Q: What does HSE06 hybrid DFT give for an Al_Ga-Sn_In pair in IGZO (space group P2/m) (ordered alloy phase)?
A: The binding energy for (Al_Ga–Sn_In)⁺ from Al_Ga⁰ + Sn_In⁺ (positive = bound) is 0.01 eV.